formula; symmetry; case; method; result
(100) NbHf₂Si₂ surface; P4/mbm, tetragonal; terminated by a half layer of Nb, with Si beneath; r2SCAN; outer atoms move out from slab middle (Nb) -0.19 Å
(101) C₃H₄KN₃OS₃ surface; P1̄, triclinic; NS₃-terminated, with C₃H₃N beneath; r²SCAN+rVV10; outer atoms move out from slab middle (N) -0.21 Å
(102̄) CoCu₂B₂O₆ surface; P2₁/c, monoclinic; O-terminated, with O and Cu₂CoBO₂ beneath; r²SCAN+U; outer atoms move out from slab middle (O) -0.11 Å
(100) Ga₃Sr₃N₅ surface; P1̄, triclinic; N-terminated, with 2 Sr beneath; r2SCAN; outer atoms move out from slab middle (N) -0.04 Å
LaRhIn5; P4/mmm; (101) surface, ending in half a plane of La over In; r2SCAN; outer atoms move out from slab middle (La) -0.13 Å
(011) MoCu₃La₄O₁₂ surface; P2₁/m, monoclinic; O-terminated, with 2 O and La₂MoO beneath; r2SCAN; outer atoms move out from slab middle (O) -0.05 Å
(001) Au₂Mg surface; Cmcm, orthorhombic; Au2Mg-terminated, with Au2Mg beneath; r2SCAN; "outer atoms move out from slab middle (Mg) 0.07 Å; outer atoms move out from slab middle (Au) -0.02 Å"
(011) TiUBaO₆ surface; P2₁/c, monoclinic; Ba-terminated, with O, O and TiO beneath; r2SCAN; outer atoms move out from slab middle (Ba) -0.49 Å
LaPdSbO6; P-31c; (0001) surface, ending in half a plane of La over 3 O; r2SCAN; outer atoms move out from slab middle (La) -0.59 Å
(101̄2) TaBiSrO₆ surface; P3̄1c, trigonal; terminated by 2 O, with O beneath; r2SCAN; outer atoms move out from slab middle (O) -0.06 Å
potassium oxopentachlororhenate(V) (K₂ReOCl₅); Pnma, orthorhombic; (100)-oriented surface, terminated by a half layer of O₂Cl₂, with Re, 2 Cl, 2 K, Cl, 2 Cl, Cl, 2 K, 2 Cl, Re and O₂Cl₂ beneath; r²SCAN+rVV10; "outer atoms move out from slab middle (Cl) -0.08 Å; outer atoms move out from slab middle (O) 0.01 Å"
(100) NdP₅ surface; P2₁/m, monoclinic; Nd-terminated, with 3 P beneath; r2SCAN; outer atoms move out from slab middle (Nd) -1.29 Å
(011) OsLa₆I₁₀ surface; P1̄, triclinic; I-terminated, with I (out of LaI), I, La (out of LaI), La and La beneath; r²SCAN+rVV10; outer atoms move out from slab middle (I) 0.02 Å
(101̄0) MAX-phase GaV₂C surface; -; V₂Ga-terminated, with 2 C beneath; r2SCAN; "outer atoms move out from slab middle (V) -0.22 Å; outer atoms move out from slab middle (Ga) -0.06 Å"
YScTe3; P21/m; (001) surface, ending in Te over Y; r²SCAN+rVV10; outer atoms move out from slab middle (Te) 0.10 Å
(001) HfBaN₂ surface; P4/nmm, tetragonal; Ba-terminated, with N beneath; r2SCAN; outer atoms move out from slab middle (Ba) 0.05 Å
(103) NbBa₂O₄ surface; I4/mmm, tetragonal; terminated by a half layer of O, with O and Ba beneath; r2SCAN; outer atoms move out from slab middle (O) -0.28 Å
Cu5Cr2O10; P-1; (001) surface, ending in O over O and Cu; r2SCAN; outer atoms move out from slab middle (O) -0.01 Å
(110) Au₇Rb₃ surface; Cmmm, orthorhombic; terminated by a half layer of RbAu, with Rb beneath; r2SCAN; "outer atoms move out from slab middle (Rb) 0.06 Å; outer atoms move out from slab middle (Au) -0.12 Å"
orthorhombic MgSiN2; Pna21; (010) surface, ending in N over MgSi; r2SCAN; outer atoms move out from slab middle (N) -0.02 Å
(100) FePSe surface; P2₁/c, monoclinic; Se-terminated, with Fe beneath; r2SCAN; outer atoms move out from slab middle (Se) 0.01 Å
(100) NaCl-type sodium hydride surface; -; NaH-terminated, with NaH beneath; r2SCAN; "outer atoms move out from slab middle (Na) -0.01 Å; outer atoms move out from slab middle (H) 0.01 Å"
(001) Cr₂Y₂Si₂C surface; C2/m, monoclinic; Si-terminated, with Y beneath; r2SCAN; outer atoms move out from slab middle (Si) -0.02 Å
(010) Nb₄Li₂O₁₁ surface; C2/m, monoclinic; Nb4Li2O11-terminated, with Nb4Li2O11 beneath; r²SCAN+rVV10; "outer atoms move out from slab middle (Li) -0.95 Å; outer atoms move out from slab middle (Nb) 0.00 Å"